1. RuFe3Cd4 (P4/mmm, #123): PBEsol unit-cell volume 123.5 Å³, number of formula units Z 1
2. Ta3V3GaGe (R3, #146): PET-MAD-S 1.6 (machine-learned potential) unit-cell volume (hexagonal axes, Z = 3) 367.0 Å³, volume per atom 15.29 Å³